Simulation summary

Q: What does r2SCAN+rVV10 give for gamma-selenium dioxide?
A: The energy above hull is 0.0 meV/atom, the cohesive energy is 3.55 eV/atom and the density is 4.42 g/cm³.
Measurements on SeO2 (selenolite, tetragonal, P42/mbc) find a density of 4.161 g/cm³ (299 K, X-ray diffraction).

Task: estimate the HSE06 result for trigonal Tl₃AgMn₂Cl₉ [No. 164].
Answer: calculated gap of one spin 5.11 eV